MnB$_4$O$_7$ (Cmcm)
functional: r2SCANh
r2SCANh band gap: 5.81 eV
ΔE$_g$ (smallest vertical gap minus band gap, r²SCANh): 0.00 eV